Crystal & Symmetry & Functional & Result \\
\hline
AuCuPd2Sc4 & R-3m & r²SCAN & rigidity modulus 35.0 GPa; Young's modulus (Y) 95.2 GPa; Poisson coefficient 0.36; ρ 7.51 g cm⁻³; bulk modulus under hydrostatic loading 113 GPa; Ranganathan–Ostoja-Starzewski anisotropy index 0.15 \\
Cs4BeGa3Ti3O16As & P1 & HSE & calculated band gap 4.86 eV \\
Rh/AlGaN2 (10-10) interface & - & r²SCAN & interface energy per unit area 2.13 J/m2 \\
ThAg2Br8 & C2/m & r2SCAN+rVV10 & hole mass 7° off the bc-plane normal 0.76 m_e; hole band mass in a direction inclined at 7° to [001] 2.4 m_e; m*h,b 6.3 m_e \\
UAu2Cs2Te4 & C2/m & r2SCAN+rVV10 & occupied U 5f band centre relative to EF -0.77 eV; n(Te 5s) per atom summed over filled states 1.8; occupied Te 5s band centre relative to EF -11.14 eV; n(Te 5p) per atom summed over filled states 4.6; occupied Te 5p band centre relative to EF -2.40 eV \\
Cs4TlSbCl12 & I41/amd & r2SCAN+rVV10 & hole effective mass in the ab plane 8.8 m_e; c-axis hole mass mh,c 5.2 m_e \\
BiSb3Se6 & P21/m & GGA-PBEsol & min. optical phonon freq. at Γ (imag. as negative) 22.92 1/cm \\
N3H13S2O8 & C2 & r2SCAN+rVV10 & n(N 2p) per atom summed over filled states 4.2; barycentre of the filled part of the N 2p band referenced to the valence band edge Ev -6.99 eV; n(H 1s) per atom summed over filled states 0.4; barycentre of the filled part of the H 1s band referenced to the valence band edge Ev -7.22 eV; n(S 3p) per atom summed over filled states 1.3; barycentre of the filled part of the S 3p band referenced to the valence band edge Ev -5.93 eV \\